DFT results

Compound  Space group  Method  Result
Al₃As₄Ga₂P  Imm2  DFT-r2SCAN  unit cell volume 446.1 Å³; number of formula units Z 2
tin monosulfide  I4/mmm  mBEEF  unit cell volume 218.4 Å³; number of atoms in the cell 8; volume per atom 27.30 Å³